At the DFT (r2SCAN) level, GaYLa₂ [No. 63] shows an elastic constant C44 of 16.0 GPa, an elastic constant C55 of 28.8 GPa and an elastic constant C66 of 31.7 GPa.

According to r2SCAN+rVV10, Sb₁₁S₁₈ [No. 1] has an elastic constant C11 of 32.9 GPa, an elastic constant C12 of 10.8 GPa, an elastic constant C13 of 14.8 GPa, an elastic constant C22 of 35.9 GPa, an elastic constant C23 of 9.0 GPa and an elastic constant C33 of 44.6 GPa.

At the r2SCAN+U level, β-triuranium octaoxide shows an elastic constant C44 of 29.0 GPa, an elastic constant C55 of 22.4 GPa and an elastic constant C66 of 38.4 GPa.

According to r2SCAN+rVV10, AlAg₂SbSe₄ [No. 1] has an elastic constant C45 of -0.5 GPa, an elastic constant C46 of -0.5 GPa and an elastic constant C56 of -0.2 GPa.

According to DFT (r2SCAN), Nb₇SrO₉ [No. 123] has an elastic constant C11 of 496 GPa, an elastic constant C12 of 96.9 GPa, an elastic constant C13 of 102 GPa, an elastic constant C33 of 369 GPa, an elastic constant C44 of 92.1 GPa and an elastic constant C66 of 119 GPa.

At the DFT (r2SCAN) level, CsN₂H₅ [No. 62] shows an elastic constant C44 of 6.6 GPa, an elastic constant C55 of 7.3 GPa and an elastic constant C66 of 3.9 GPa.

At the DFT (r2SCAN) level, AlZr₄Ge [No. 124] shows an elastic constant C11 of 180 GPa, an elastic constant C12 of 74.1 GPa, an elastic constant C13 of 76.3 GPa, an elastic constant C33 of 221 GPa, an elastic constant C44 of 95.3 GPa and an elastic constant C66 of 69.1 GPa.

At the DFT (r2SCAN) level, Ta₉O₂₅As [No. 82] shows an elastic constant C11 of 325 GPa, an elastic constant C12 of 101 GPa, an elastic constant C13 of 125 GPa, an elastic constant C33 of 369 GPa, an elastic constant C44 of 56.8 GPa and an elastic constant C66 of 147 GPa.

According to DFT (r2SCAN), WSnCu₆Se₈ [No. 216] has an elastic constant C11 of 73.2 GPa, an elastic constant C12 of 42.9 GPa and an elastic constant C44 of 28.6 GPa.

According to DFT (r2SCAN), Ga₃V [No. 139] has an elastic constant C11 of 250 GPa, an elastic constant C12 of 98.5 GPa, an elastic constant C13 of 55.1 GPa, an elastic constant C33 of 258 GPa, an elastic constant C44 of 82.7 GPa and an elastic constant C66 of 117 GPa.

According to r2SCAN+rVV10 and r2SCAN, potassium trisulfide [No. 36] has an elastic constant C11 of 44.5 GPa, an elastic constant C12 of 18.6 GPa, an elastic constant C13 of 12.1 GPa, an elastic constant C22 of 31.7 GPa, an elastic constant C23 of 13.9 GPa and an elastic constant C33 of 31.8 GPa.

At the DFT (r2SCAN) level, MoHoO₄F [No. 14] shows an elastic constant C44 of 39.0 GPa, an elastic constant C55 of 43.7 GPa, an elastic constant C66 of 41.4 GPa, an elastic constant C15 of -2.5 GPa, an elastic constant C25 of 4.2 GPa and an elastic constant C35 of -12.2 GPa.

At the DFT (r2SCAN) level, Pt₃Ge₄ [No. 12] shows an elastic constant C46 of -19.4 GPa.

At the DFT (r2SCAN) level, Ba3Sc2TeO9 [P63mc] shows an elastic constant C11 of 210 GPa, an elastic constant C12 of 69.6 GPa, an elastic constant C13 of 61.3 GPa, an elastic constant C33 of 224 GPa and an elastic constant C44 of 29.5 GPa.

According to DFT (r2SCAN), Ti2IrPdCu2Al2 [P-4m2] has an elastic constant C11 of 286 GPa, an elastic constant C12 of 83.3 GPa, an elastic constant C13 of 162 GPa, an elastic constant C33 of 202 GPa, an elastic constant C44 of 92.9 GPa and an elastic constant C66 of 20.0 GPa.

At the DFT (r2SCAN) level, GaCa₅Si₂ [No. 140] shows an elastic constant C11 of 81.0 GPa, an elastic constant C12 of 24.9 GPa, an elastic constant C13 of 21.5 GPa, an elastic constant C33 of 56.9 GPa, an elastic constant C44 of 22.3 GPa and an elastic constant C66 of 41.3 GPa.

At the r2SCAN+rVV10 level, HgMgTe₂ [No. 160] shows an elastic constant C11 of 63.6 GPa, an elastic constant C12 of 32.9 GPa, an elastic constant C13 of 27.5 GPa, an elastic constant C33 of 62.4 GPa, an elastic constant C44 of 11.2 GPa and an elastic constant C14 of -5.4 GPa.

At the r2SCAN+rVV10 level, ErBi [Fm-3m] shows an elastic constant C11 of 155 GPa, an elastic constant C12 of 17.3 GPa and an elastic constant C44 of 27.4 GPa.

According to r2SCAN+U, CrIn₂F₆ [No. 2] has an elastic constant C11 of 63.0 GPa, an elastic constant C12 of 33.4 GPa, an elastic constant C13 of 25.7 GPa, an elastic constant C22 of 61.0 GPa, an elastic constant C23 of 14.1 GPa and an elastic constant C33 of 50.6 GPa.

At the DFT (r2SCAN) level, AlTaZr₂B₈ [No. 191] shows an elastic constant C11 of 581 GPa, an elastic constant C12 of 64.6 GPa, an elastic constant C13 of 112 GPa, an elastic constant C33 of 426 GPa and an elastic constant C44 of 117 GPa.

According to r2SCAN+rVV10, In₅MgTe₈ [No. 5] has an elastic constant C11 of 25.5 GPa, an elastic constant C12 of 21.9 GPa, an elastic constant C22 of 34.8 GPa, an elastic constant C23 of 19.4 GPa and an elastic constant C33 of 30.9 GPa.

According to DFT (r2SCAN), Cu₂Pd [No. 12] has an elastic constant C11 of 243 GPa, an elastic constant C12 of 155 GPa, an elastic constant C13 of 112 GPa, an elastic constant C22 of 218 GPa, an elastic constant C23 of 138 GPa and an elastic constant C33 of 258 GPa.

According to DFT (r2SCAN), Zn₂Sr₃P₄ [No. 12] has an elastic constant C44 of 43.2 GPa, an elastic constant C55 of 38.1 GPa, an elastic constant C66 of 32.2 GPa, an elastic constant C15 of 2.3 GPa, an elastic constant C25 of -1.1 GPa and an elastic constant C35 of 7.9 GPa.

According to DFT (r2SCAN), Mg3Pt3Al2 [P63/mcm] has an elastic constant C11 of 167 GPa, an elastic constant C12 of 119 GPa, an elastic constant C13 of 74.3 GPa, an elastic constant C33 of 198 GPa and an elastic constant C44 of 30.3 GPa.

At the DFT (r2SCAN) level, Pd₃Te₄ [No. 12] shows an elastic constant C11 of 102 GPa, an elastic constant C12 of 58.7 GPa, an elastic constant C13 of 56.7 GPa, an elastic constant C22 of 127 GPa, an elastic constant C23 of 68.4 GPa and an elastic constant C33 of 115 GPa.

At the DFT (r2SCAN) level, SnCd₆O₈ [No. 225] shows an elastic constant C11 of 194 GPa, an elastic constant C12 of 101 GPa and an elastic constant C44 of 53.2 GPa.

At the DFT (r2SCAN) level, ScCu₂Se₃ [No. 12] shows an elastic constant C44 of 16.2 GPa, an elastic constant C55 of 22.0 GPa, an elastic constant C66 of 21.1 GPa, an elastic constant C15 of 16.2 GPa, an elastic constant C25 of 7.9 GPa and an elastic constant C35 of 6.7 GPa.

According to DFT (r2SCAN), In₅Pt₂Zr₄ [No. 10] has an elastic constant C44 of 68.4 GPa, an elastic constant C55 of 45.1 GPa, an elastic constant C66 of 70.9 GPa, an elastic constant C15 of -14.4 GPa, an elastic constant C25 of -5.2 GPa and an elastic constant C35 of 6.4 GPa.

At the r2SCAN+rVV10 level, Bi₂Te₂Se [No. 11] shows an elastic constant C44 of 14.8 GPa, an elastic constant C55 of 8.0 GPa, an elastic constant C66 of 13.3 GPa, an elastic constant C15 of -9.1 GPa, an elastic constant C25 of -0.1 GPa and an elastic constant C35 of 4.8 GPa.

At the DFT (r2SCAN) level, Fe2RhPd [P4/mmm] shows an elastic constant C11 of 307 GPa, an elastic constant C12 of 97.9 GPa, an elastic constant C13 of 160 GPa, an elastic constant C33 of 248 GPa, an elastic constant C44 of 87.3 GPa and an elastic constant C66 of 54.9 GPa.

At the DFT (r2SCAN) level, PtNi₂W [No. 119] shows an elastic constant C11 of 362 GPa, an elastic constant C12 of 265 GPa, an elastic constant C13 of 226 GPa, an elastic constant C33 of 430 GPa, an elastic constant C44 of 143 GPa and an elastic constant C66 of 166 GPa.

According to r2SCAN+rVV10, C₆H₈N₂O₆ [No. 2] has an elastic constant C45 of 3.9 GPa, an elastic constant C46 of 4.0 GPa and an elastic constant C56 of 4.5 GPa.